Calculated properties

At the PBEsol+DMFT level, triclinic AgInMnS₃ (P1) (+1% biaxial strain in the (001) plane) shows a maximum long-time d-shell magnetic moment in the paramagnetic phase of 4.718 μ_B and a largest equal-time local magnetic moment of any d shell of 4.748 μ_B.
According to r2SCAN+SOC, tetragonal CuInO₃SSr₂ (P4/nmm) (remark: The undoped crystal's own electrons and holes change the coefficient by 10 μV/K or more up to 10¹⁸ per cm³ at 900 K, and the second set's often at heavier doping and lower temperature too. Those values hang on the gap, and on giving electrons and holes the same relaxation time. r2SCAN usually makes a gap too narrow. HSE06 gives these bands a gap of 2.00 eV) has an undoped electrical conductivity over relaxation time along the a axis at 600 K of 7.9e-05 ×10¹⁸ per Ω m s, an undoped electrical conductivity over relaxation time along the a axis at 900 K of 0.0061 ×10¹⁸ per Ω m s, an intrinsic electrical conductivity in the c direction divided by the relaxation time at 600 K of 4.5e-05 ×10¹⁸ per Ω m s and an intrinsic electrical conductivity in the c direction divided by the relaxation time at 900 K of 0.0032 ×10¹⁸ per Ω m s.